We ran r2SCAN+rVV10 on Tl2ZnI4 in P21 and found that its mean atoms-in-molecules (AIM) basin volume for Tl is 32.7 Å3, its mean atoms-in-molecules (AIM) basin volume for Zn is 15.0 Å3 and its mean atoms-in-molecules (AIM) basin volume for I is 47.7 Å3.
When SrAg2SnS4 in I222 (-2.4% uniaxial strain along [010]) is calculated with DFT-r2SCAN, the V/N is 24 Å3/atom.
When CaBiO2Br in P21/m is calculated with r2SCAN shifted to the HSE06 gap + spin-orbit coupling, the long-wavelength index of refraction is 2.02, the high-frequency dielectric constant ε∞ is 4.10, the n(589 nm) is 2.09, the Δn(λ → ∞) is 0.121, the refractive-index anisotropy at 589 nm is 0.138 and the constringence is 22.
We ran DFT-r2SCAN on ZrTi2Pt3GeSi2 in Cm and found that its V/N is 18 Å3/atom.